Calculated properties

Sr2(CN2)Cl2 in C2/m; r²SCAN; self-trapped hole (STH) binding energy 0.67 eV; self-trapped hole level depth 1.55 eV
trigonal lithium hexafluorozirconate; r²SCAN+rVV10; self-trapped hole (STH) binding energy 2.03 eV; self-trapped hole level depth 4.59 eV; hole polaron hopping barrier 0.16 eV